formula & space group & functional & result \\
\hline
CuNi2Ge4O12 & P-1 & r2SCAN+U & effective electron mass at 26° to the a direction 5.3 m_0; electron effective mass at 19° from the normal to the ac plane 13 m_0; conduction-band effective mass at 9° from the c axis 40 m_0 \\
triclinic C16H17BrClNO2 & P-1 & r2SCAN+rVV10 & me* at 12° from b 1.8 m_0; effective electron mass at 25° to the a* axis 6.1 m_0; me* at 21° from [1−11] 16 m_0 \\
AcBr3 & P63/m & r2SCAN+rVV10 & in-plane (ab) electron effective mass 0.74 m_0; electron effective mass along c 0.84 m_0 \\
rhombohedral Rb4K3AgF8 & R-3m & r2SCAN & in-plane (ab) electron effective mass 0.67 m_0; electron effective mass along c 0.64 m_0 \\
orthorhombic CaYCuSe3 & Cmcm & r2SCAN & electron effective mass along [100] 0.37 m_0; electron effective mass along c 1.2 m_0; electron mass parallel to the b-axis 1.5 m_0 \\
triclinic C12H28N6NiO6 & P-1 & r2SCAN+rVV10 & electron effective mass at 19° from the normal to the ac plane 4.3 m_0; me* at 19° from [101] 9.8 m_0 \\
trigonal PmTiSbO6 & P-31c & r2SCAN & in-plane (ab) electron effective mass 1.1 m_0 \\
orthorhombic TlP5 & Pmc21 & r2SCAN & electron effective mass along c 0.61 m_0; electron mass parallel to the b-axis 1.2 m_0; electron effective mass along [100] 1.3 m_0 \\